First-principles data

Na<sub>8</sub>Tl<sub>6</sub>Co<sub>2</sub>O<sub>9</sub> (sodium thallium cobalt oxide) (P-3, No. 147) by PBE+U (remark: another spin order may be lower) → net moment 6.0 μB/formula unit
RbK2SmV2O8 (#164) by r2SCAN (remark: 4f moments left out) → total magnetic moment 0.00 μB per formula unit
Mn-Co-Ga compound MnCo<sub>3</sub>Ga<sub>2</sub> (P-3m1, No. 164) by PBEsol (remark: other calculations of this phase find no net moment) → net magnetic moment 4.31 μB/formula unit
LuZrGe4 (Amm2) by r2SCAN → M<sub>tot</sub> 0.00 μB per formula unit
RbCe3HgO7 (C2/m) by r2SCAN → magnetic moment 0.00 μB/formula unit
Ti<sub>3</sub>CuN (titanium copper nitride) (Cmcm, No. 63) by PBEsol → magnetic moment 0.00 μB per formula unit
GdAgW<sub>2</sub>O<sub>8</sub> (gadolinium silver tungsten oxide) (C2/m, No. 12) by r2SCAN → net magnetic moment 7.00 μB per formula unit
Ba<sub>4</sub>In<sub>2</sub>O<sub>7</sub> (barium indium oxide) (Cmcm, No. 63) by r²SCAN+rVV10 → total spin moment 0.00 μB per formula unit
L10 CoNi (P4/mmm, No. 123) by PBEsol+SOC → total magnetic moment per formula unit 2.26 μB
SrMn7O12 (Im-3) by r2SCAN → total spin moment per formula unit 27.0 μB
CrFe<sub>2</sub>ZnN (chromium iron zinc nitride) (P4/mmm, No. 123) by PBEsol (remark: another spin order may be lower) → net magnetic moment 3.17 μB per formula unit
GeP<sub>4</sub>Br<sub>4</sub> (F-43m, No. 216) by r2SCAN → total magnetic moment 0.00 μB/formula unit